Crystal  Symmetry  Theory  Minimum Hf–S interatomic distance [Å]  Minimum Ac–S interatomic distance [Å]  Minimum Cs–S interatomic distance [Å]
Cs2Ac2HfS6  C2/m  r²SCAN+rVV10  2.58  2.96  3.47